First-principles data

formula, symmetry, system, method, lattice thermal conductivity within one 100 nm grain (a) [W/(m K)], lattice thermal conductivity within one 100 nm grain (b) [W/(m K)], lattice thermal conductivity within one 100 nm grain (c) [W/(m K)]
tetragonal BiGa2Se4, P4/nnc, at T = 600 K, r2SCAN+rVV10, 0.79, 0.79, 1.7
MnSbS2Br, C2/m, at 300 K, r2SCAN+rVV10, 0.85, 2.0, 0.82
tetragonal Cu2FeSiS4, I-42m, at T = 600 K, r²SCAN, 2.1, 2.1, 1.8
SnO, Pmn21, at 600 K, r2SCAN+rVV10, 8.0, 1.1, 2.0
GdRuO4, C2/c, at 300 K, r²SCAN, 5.5, 3.9, 5.6
triclinic sodium orthotitanate, P-1, at T = 300 K, r²SCAN, 2.9, 2.9, 3.0
CsEr2Ag3Te5, Cmcm, at 300 K, r2SCAN+rVV10, 0.72, 0.43, 0.54
orthorhombic Ce2(CN2)NCl, Cmmm, at T = 300 K, r²SCAN, 1.5, 1.6, 4.0